First-principles data

Zn2Ag4Mg3 (C2/m) by DFT-r2SCAN (remark: metallic, and in good metals electrons carry most of the heat) → B/G 3.08, speed of sound (longitudinal) 4.05 km/s, shear wave velocity 1.93 km/s, Debye-averaged speed of sound 2.17 km/s, T_Debye 251 K, minimum lattice thermal conductivity 0.67 W/m-K
C14H9IN2 (P-1) by r²SCAN+rVV10 → B/G 2.92, speed of sound (longitudinal) 3.11 km/s, shear wave velocity 1.51 km/s, Debye-averaged speed of sound 1.69 km/s, T_Debye 226 K, minimum lattice thermal conductivity 0.68 W/m-K